First-principles data

EuBr2·H2O [Pnma]; r²SCAN shifted to the HSE06 gap; absorption threshold for vertical transitions at α = 1 μm⁻¹ 3.69 eV; theoretical absorption onset relative to the band gap 0.22 eV; absorption threshold for vertical transitions at α = 10 μm⁻¹ 4.55 eV; α_direct at λ = 589 nm 0.00 per μm; η_max of an ideal 0.5 μm thick solar cell (direct transitions only) 0.7 %
C14H14N2O2S [P-1]; r²SCAN+rVV10 shifted to the HSE06 gap; absorption threshold for vertical transitions at α = 1 μm⁻¹ 3.46 eV; theoretical absorption onset relative to the band gap 0.01 eV; absorption threshold for vertical transitions at α = 10 μm⁻¹ 3.47 eV; α_direct at λ = 589 nm 0.00 per μm; η_max of an ideal 0.5 μm thick solar cell (direct transitions only) 1.4 %
C10H6Cl2N2O2 [#14]; r²SCAN+rVV10 shifted to the HSE06 gap; absorption threshold for vertical transitions at α = 1 μm⁻¹ 3.98 eV; theoretical absorption onset relative to the band gap 0.55 eV; absorption threshold for vertical transitions at α = 10 μm⁻¹ 3.98 eV; α_direct at λ = 589 nm 0.00 per μm; η_max of an ideal 0.5 μm thick solar cell (direct transitions only) 0.0 %
TlSbO3 [#163]; r²SCAN+rVV10 shifted to the HSE06 gap; absorption threshold for vertical transitions at α = 1 μm⁻¹ 3.51 eV; theoretical absorption onset relative to the band gap 0.27 eV; absorption threshold for vertical transitions at α = 10 μm⁻¹ 3.78 eV; α_direct at λ = 589 nm 0.00 per μm; η_max of an ideal 0.5 μm thick solar cell (direct transitions only) 1.1 %
Rb2Cu(CO3)2 [C2/m]; r²SCAN shifted to the HSE06 gap; absorption threshold for vertical transitions at α = 1 μm⁻¹ 3.84 eV; theoretical absorption onset relative to the band gap 0.10 eV; absorption threshold for vertical transitions at α = 10 μm⁻¹ 3.84 eV; α_direct at λ = 589 nm 0.00 per μm; η_max of an ideal 0.5 μm thick solar cell (direct transitions only) 0.2 %
NiSeO3 [#62]; r²SCAN+U shifted to the HSE06 gap; absorption threshold for vertical transitions at α = 1 μm⁻¹ 4.62 eV; theoretical absorption onset relative to the band gap 0.20 eV; absorption threshold for vertical transitions at α = 10 μm⁻¹ 4.80 eV; α_direct at λ = 589 nm 0.00 per μm; η_max of an ideal 0.5 μm thick solar cell (direct transitions only) 0.0 %
RbPbMnBr5 [#15]; r²SCAN+U+rVV10 shifted to the HSE06 gap; absorption threshold for vertical transitions at α = 1 μm⁻¹ 4.13 eV; theoretical absorption onset relative to the band gap 0.13 eV; absorption threshold for vertical transitions at α = 10 μm⁻¹ 4.43 eV; α_direct at λ = 589 nm 0.00 per μm; η_max of an ideal 0.5 μm thick solar cell (direct transitions only) 0.0 %
ScGeSbO6 [P42nm]; r²SCAN shifted to the HSE06 gap; absorption threshold for vertical transitions at α = 1 μm⁻¹ 4.48 eV; theoretical absorption onset relative to the band gap 0.69 eV; absorption threshold for vertical transitions at α = 10 μm⁻¹ 5.49 eV; α_direct at λ = 589 nm 0.00 per μm; η_max of an ideal 0.5 μm thick solar cell (direct transitions only) 0.0 %
U3F12·H2O [#8]; r²SCAN+U shifted to the HSE06 gap; absorption threshold for vertical transitions at α = 1 μm⁻¹ 3.41 eV; theoretical absorption onset relative to the band gap 0.18 eV; absorption threshold for vertical transitions at α = 10 μm⁻¹ 6.97 eV; α_direct at λ = 589 nm 0.00 per μm; η_max of an ideal 0.5 μm thick solar cell (direct transitions only) 1.8 %
C9H15NO [#4]; r²SCAN+rVV10 shifted to the HSE06 gap; absorption threshold for vertical transitions at α = 1 μm⁻¹ 6.51 eV; theoretical absorption onset relative to the band gap 0.10 eV; absorption threshold for vertical transitions at α = 10 μm⁻¹ 6.65 eV; α_direct at λ = 589 nm 0.00 per μm; η_max of an ideal 0.5 μm thick solar cell (direct transitions only) 0.0 %
BaCdGa4O8 [#44]; r²SCAN shifted to the HSE06 gap; absorption threshold for vertical transitions at α = 1 μm⁻¹ 4.14 eV; theoretical absorption onset relative to the band gap 0.09 eV; absorption threshold for vertical transitions at α = 10 μm⁻¹ 4.76 eV; α_direct at λ = 589 nm 0.00 per μm; η_max of an ideal 0.5 μm thick solar cell (direct transitions only) 0.0 %
TmI3 [C2/m]; r²SCAN+rVV10 shifted to the HSE06 gap (remark: 4f levels left out); absorption threshold for vertical transitions at α = 1 μm⁻¹ 4.08 eV; theoretical absorption onset relative to the band gap 0.44 eV; absorption threshold for vertical transitions at α = 10 μm⁻¹ 4.26 eV; α_direct at λ = 589 nm 0.00 per μm; η_max of an ideal 0.5 μm thick solar cell (direct transitions only) 0.0 %
C8H5BrN2S [P-1]; r²SCAN+rVV10 shifted to the HSE06 gap; absorption threshold for vertical transitions at α = 1 μm⁻¹ 3.32 eV; theoretical absorption onset relative to the band gap 0.03 eV; absorption threshold for vertical transitions at α = 10 μm⁻¹ 3.35 eV; α_direct at λ = 589 nm 0.00 per μm; η_max of an ideal 0.5 μm thick solar cell (direct transitions only) 2.2 %
Cs2KLiSe2 [Ibam]; r²SCAN+rVV10 shifted to the HSE06 gap; absorption threshold for vertical transitions at α = 1 μm⁻¹ 3.32 eV; theoretical absorption onset relative to the band gap 0.18 eV; absorption threshold for vertical transitions at α = 10 μm⁻¹ 3.85 eV; α_direct at λ = 589 nm 0.00 per μm; η_max of an ideal 0.5 μm thick solar cell (direct transitions only) 2.0 %
C28H40B2N8Ni [#2]; r²SCAN+rVV10 shifted to the HSE06 gap; absorption threshold for vertical transitions at α = 1 μm⁻¹ 5.85 eV; theoretical absorption onset relative to the band gap 1.18 eV; absorption threshold for vertical transitions at α = 10 μm⁻¹ 6.32 eV; α_direct at λ = 589 nm 0.00 per μm; η_max of an ideal 0.5 μm thick solar cell (direct transitions only) 0.0 %
InGaCrF6 [#5]; r²SCAN+U shifted to the HSE06 gap; absorption threshold for vertical transitions at α = 1 μm⁻¹ 3.78 eV; theoretical absorption onset relative to the band gap 0.08 eV; absorption threshold for vertical transitions at α = 10 μm⁻¹ 5.73 eV; α_direct at λ = 589 nm 0.00 per μm; η_max of an ideal 0.5 μm thick solar cell (direct transitions only) 0.3 %